Computed values

Crystal  Symmetry  Case  Method  Result
Sc4Zr2Cu8Be12Zn3  C2/m  (10-1) surface  r²SCAN  surface formation energy 2.0 J/m²
Pd6MgSi4  P-6m2, #187  -  r²SCAN  net spin moment 0.0 Bohr magnetons per atom